| Crystal | Symmetry | System | Method | Remark | Surface energy [J/m2] |
|---|---|---|---|---|---|
| B | Pnnm | (012) surface | DFT-r2SCAN | perhaps lowered by a distortion | 2.5 |
| Ni2CaP4 (100) | Fddd | 3.8 Å film | DFT (LDA) | doubtful: it includes the strain energy of another functional's geometry | 1.1 |
| ZrPt7Ba8Te8O48 (10-11) | P312 | - | DFT-r2SCAN | may be polar | 1.0 |
| Zr4Sc5N10 (010) | C2/m | Zr4Sc5N10 termination above Zr4Sc5N10 | DFT-r2SCAN | - | 1.3 |
| AuCa6Sb2 (10-10) | P-62m | 14.2 Å film | PET-OMat-S (machine-learned potential) | - | 0.4 |
| Rb4PtAs2 | R-3m | (11-20) surface, 8.7 Å film | DFT-HSE06 | doubtful: it includes the strain energy of another functional's geometry | 0.3 |
| MnTlCsCl4 (011) | P2_1/m | - | r2SCAN+U+rVV10 | - | 0.2 |
| MnCaF6 (100) | Fm-3m | F termination above CaMnF4 | r2SCAN+U | - | 0.3 |
| GaN5O14 (101) | I-4 | - | r2SCAN+rVV10 | perhaps lowered by a distortion | 0.2 |
| Ni2CaAs2 (103) | I4/mmm | Ni termination above As | DFT-r2SCAN | - | 0.7 |
| MgSi9C9 (11-21) | P3m1 | - | DFT-PBEsol | may be polar | 3.1 |
| Sb8Se9S3 (01-1) | P-1 | - | r2SCAN+rVV10 | - | 0.3 |
| TiGaAcSrO6 (211) | F-43m | - | DFT-r2SCAN | - | 1.4 |
| Ti2Ni3Zn | P-3m1 | (11-23) surface | DFT-r2SCAN | - | 2.3 |
| LaTa3O9 | P21/m | (10-2) surface | DFT-r2SCAN | - | 0.6 |
| AlAuNb4C2 (11-20) | P-6m2 | 7.8 Å film | DFT-HSE06 | doubtful: it includes the strain energy of another functional's geometry | 2.7 |